crystal & space group & method & result \\
\hline
Sc2Pt9Bi & P4/mmm & r²SCAN & electric field gradient V$_{zz}$ at Sc -0.09 ×10²¹ V/m²; η of the EFG at Sc 0.00; Sc quadrupolar coupling magnitude 0.485 MHz; highest NQR transition frequency for Sc 0.104 MHz; electric field gradient V$_{zz}$ at Bi 13.8 ×10²¹ V/m²; η of the EFG at Bi 0.00 \\
langasite-type Sr$_3$Ga$_3$TaSi$_2$O$_{14}$ & - & r²SCAN & electric field gradient V$_{zz}$ at Si -2.65 ×10²¹ V/m²; η of the EFG at Si 0.00 \\
CsInVBr6 & P312 & r2SCAN+U+rVV10 & electric field gradient V$_{zz}$ at Cs -6.88 ×10²¹ V/m²; η of the EFG at Cs 0.00; Cs quadrupolar coupling magnitude 0.571 MHz; highest NQR transition frequency for Cs 0.122 MHz; electric field gradient V$_{zz}$ at In 0.48 ×10²¹ V/m²; η of the EFG at In 0.07 \\
Ca$_8$In$_2$SiN$_4$ & Ibam & r²SCAN & electric field gradient V$_{zz}$ at N 0.50 ×10²¹ V/m²; η of the EFG at N 0.50; N quadrupolar coupling magnitude 0.246 MHz; highest NQR transition frequency for N 0.215 MHz \\
ordered BaIn$_{0.5}$Ga$_{1.5}$Ge$_2$ & P$\bar{4}$m2 & r²SCAN & electric field gradient V$_{zz}$ at Ba 0.56 ×10²¹ V/m²; η of the EFG at Ba 0.80; Ba quadrupolar coupling magnitude 3.20 MHz; highest NQR transition frequency for Ba 1.76 MHz; electric field gradient V$_{zz}$ at In -5.38 ×10²¹ V/m²; η of the EFG at In 0.00 \\
SmOs$_2$Si$_2$ & I4/mmm & r²SCAN & electric field gradient V$_{zz}$ at Si 2.21 ×10²¹ V/m²; η of the EFG at Si 0.00 \\
MnFe$_2$Ru & I4/mmm & r²SCAN & electric field gradient V$_{zz}$ at Mn 2.25 ×10²¹ V/m²; η of the EFG at Mn 0.00; Mn quadrupolar coupling magnitude 18.0 MHz; highest NQR transition frequency for Mn 5.40 MHz; electric field gradient V$_{zz}$ at Fe 2.32 ×10²¹ V/m²; η of the EFG at Fe 0.00 \\
Ge$_2$VSe$_4$ & R$\bar{3}$m & r2SCAN+rVV10 & electric field gradient V$_{zz}$ at Ge -3.58 ×10²¹ V/m²; η of the EFG at Ge 0.11; Ge quadrupolar coupling magnitude 17.0 MHz; highest NQR transition frequency for Ge 2.83 MHz; electric field gradient V$_{zz}$ at V -4.15 ×10²¹ V/m²; η of the EFG at V 0.15 \\